* MgHfIrGa (space group F-43m, cubic): SevenNet-0 (machine-learned potential) unit-cell volume 279.3 Å³, number of atoms in the cell 16, volume per atom 17.46 Å³
* Li2SrPbBi2 (space group P-3m1): DFT-PBEsol unit-cell volume (Z = 1) 162.3 Å³
* barium calcium tungsten oxide (space group C2/m, monoclinic): DFT-HSE06 unit-cell volume (Z = 2) 295.6 Å³
* Cs2HgPdF6 (space group I4/mmm, tetragonal): r²SCAN+rVV10 unit-cell volume 374.2 Å³, number of formula units Z 2
* Zr4Ag4Si5Ge3 (space group I-42m, tetragonal): DFT-r2SCAN unit-cell volume 557.5 Å³, number of formula units Z 2, volume per atom 17.42 Å³
* NaCl-type thorium(IV) carbide: DFT-r2SCAN unit-cell volume 154.5 Å³, number of formula units Z 4
* T′-La2PdO4: DFT-HSE06 unit-cell volume 206.2 Å³, number of atoms in the cell 14
* hcp wolfram: PET-OMat-S (machine-learned potential) unit-cell volume (2 atoms) 33.14 Å³, volume per atom 16.57 Å³
* PtAg2 (space group P2/m, monoclinic): EAM (force field) unit-cell volume (12 atoms) 189.2 Å³
* TaCu5 (space group P-62m, hexagonal): EAM (force field) unit-cell volume 74.18 Å³, number of atoms in the cell 6
* Cs3SmTb2Te6 (space group C2/m): r²SCAN+rVV10 unit-cell volume 944.4 Å³, number of atoms in the cell 24
* Ge2SSe (space group R-3m): PET-MAD-S 1.6 (machine-learned potential) unit-cell volume (hexagonal axes, 12 atoms) 253.8 Å³, volume per atom 21.15 Å³
* Rh3Pt6ZnCd2 (space group C2/m, monoclinic): HSEsol unit-cell volume 352.3 Å³, number of atoms in the cell 24, volume per atom 14.68 Å³
* HfNbFe2 (space group P4/mmm): DFT-r2SCAN unit-cell volume 60.12 Å³, number of atoms in the cell 4
* Al5PAs3Sb (space group Imm2): DFT-PBE unit-cell volume 483.9 Å³, number of atoms in the cell 20
* Ca2LaSn (space group P4/mmm): DFT-r2SCAN unit-cell volume (Z = 1) 129.8 Å³
* PtTe (space group R-3m, rhombohedral): r²SCAN+D3(BJ) unit-cell volume (hexagonal axes, 12 atoms) 273.5 Å³
* Rh4Cu (space group R-3m): DFT-PBEsol unit-cell volume (hexagonal axes, 15 atoms) 197.5 Å³
* PbHgF3 (space group I4/mmm, tetragonal): DFT-r2SCAN unit-cell volume (20 atoms) 339.8 Å³, volume per atom 16.99 Å³
* InGaAlAs3 (space group Pm, monoclinic): DFT-PBEsol unit-cell volume (Z = 2) 294.7 Å³
* BeZnS2 (space group R-3m, rhombohedral): SevenNet-0 (machine-learned potential) unit-cell volume (hexagonal axes, 12 atoms) 172.9 Å³, volume per atom 14.41 Å³
* CsRbKNaS2 (space group Pmm2): MACE-MPA-0+D3(BJ) (machine-learned potential) unit-cell volume 186.7 Å³, number of formula units Z 1
* NaBrF (space group I4/mmm, tetragonal): DFT (LDA) unit-cell volume 214.2 Å³, number of formula units Z 4
* hexagonal vanadium disilicide: DFT-PBE unit-cell volume (Z = 3) 114.9 Å³
* Li2CdSiS2Se2 (space group Fmm2, orthorhombic): DFT-PBEsol unit-cell volume 700.4 Å³, number of atoms in the cell 32, volume per atom 21.89 Å³
* barium metatantalate (space group Pbam, orthorhombic): MACE-MPA-0 (machine-learned potential) unit-cell volume (18 atoms) 257.3 Å³
* BaMg2P2O8 (space group P-3): DFT-HSE06 unit-cell volume 199.9 Å³, number of formula units Z 1
* Ba3Sr3Sb2N2 (space group P63/mmc): DFT-r2SCAN unit-cell volume (20 atoms) 610.8 Å³, volume per atom 30.54 Å³
* cubic sodium tetraselenoantimonate: DFT-PBE unit-cell volume (16 atoms) 433.3 Å³, volume per atom 27.08 Å³
* In4Ga4SSe7 (space group Pm, monoclinic): PBE+D3(BJ) unit-cell volume 424.4 Å³, number of formula units Z 1
* BaIr2Cu (space group R3m, rhombohedral): r²SCAN-L unit-cell volume (hexagonal axes) 276.2 Å³, number of formula units Z 3
* Ca2Ga3Zn (space group Cm, monoclinic): DFT (LDA) unit-cell volume (Z = 2) 234.0 Å³